ordered ZnS₀.₅Se₀.₂₅Te₀.₂₅ (space group No. 160) was studied in PET-OMAD-S (machine-learned potential), where its unit cell volume (hexagonal axes, 24 atoms) equals 529.3 Å³.